Calculated properties

When the TlIn₃(OH)₈F₄ (11̄1) surface (space group P1̄, No. 2) is calculated with HSE06, as a correction to r2SCAN+rVV10, the HSE06 ionization potential of the most stable surface is 7.94 eV and the E_vac − E_C (HSE06) is 4.30 eV. When the ordered TlTe₀.₅S₁.₅ (010) surface (space group Pnma, No. 62) is calculated with HSE06, as a correction to r2SCAN+rVV10, the HSE06 ionization potential of the most stable surface is 4.87 eV and the E_vac − E_C (HSE06) is 3.16 eV.